First-principles data

According to Stillinger-Weber (force field), HgZn3Se4 (P3m1) has a volume of the conventional unit cell of 192.1 Å³ and a number of formula units Z of 1.
According to DFT-PBEsol, rock-salt ZnO (Fm-3m) has a volume of the conventional unit cell (8 atoms) of 77.71 Å³.
According to optB88-vdW, Hf3GeO8 (P-43m) has a volume of the conventional unit cell of 128.7 Å³ and a number of atoms in the cell of 12.
According to BEEF-vdW, orthorhombic RhIr2Ta3Zr6 (Cmmm) has a volume of the conventional unit cell of 462.0 Å³ and a number of formula units Z of 2.
According to optB86b-vdW, hexagonal Ga3Ce3Ge2O10S3 (P-62c) has a volume of the conventional unit cell of 654.4 Å³ and a number of formula units Z of 2.
At the r2SCAN+D3(BJ) level, orthorhombic AuSbS3 (Cmc21) shows a volume of the conventional unit cell (Z = 4) of 487.3 Å³.
At the DFT-r2SCAN level, trigonal ZnCdSSe (P3m1) shows a volume of the conventional unit cell of 288.5 Å³ and a number of atoms in the cell of 12.
According to r2SCAN+rVV10, tetragonal Cd4Nd4Ba4HF (I-4) has a volume of the conventional unit cell of 899.6 Å³ and a number of formula units Z of 2.